Task: estimate the r2SCAN+rVV10 result for a (401)-oriented surface of As2S2Te (No. 12).
Answer: surface energy σ 0.21 J m⁻²

Task: estimate the r²SCAN result for a (100)-oriented surface of BeNi6Ta (No. 225).
Answer: surface energy σ 2.63 J m⁻²